When MgHg2Zn3Te6 [P3m1] (-2.4% uniaxial strain along [0001]) is calculated with DFT (r2SCAN), the energy relative to the unstrained structure is 4.081 meV per atom and the σ_uniaxial (tensile > 0) is -1.711 GPa. We ran r2SCAN with HSE06 band edges on the oxygen vacancy in orthorhombic-I HfO2 [Pbca] (8c (0.0, 0.02, 0.74)) (remark: further charges may be stable) and found that its zero-phonon energy for hole capture at a centre of charge +1 is 3.77 eV, its Franck–Condon relaxation energy on hole trapping by the +1 charge state is 1.30 eV, its avg. phonon energy (h⁺ capture at q = +1) is 49 meV, its lower bound on the electron–phonon coupling strength (Huang–Rhys S) for hole capture at defect charge +1 is 26.8, its classical barrier ΔEb for non-radiative hole capture in the +1 charge state is 1.17 eV and its emission peak energy for radiative hole capture in charge state +1 is 2.47 eV. We ran DFT (r2SCAN) on the (001) surface plane of Mo6SrSe4S4 [P1] (top layer Se, then MoSeS) and found that its vacuum work function is 5.4 eV. We ran DFT (r2SCAN) on Mo7Ti [P4/mmm] and found that its CIE L* is 82, its CIELAB red-green coordinate a* is 0.00, its b* is 3 and its C* is 3.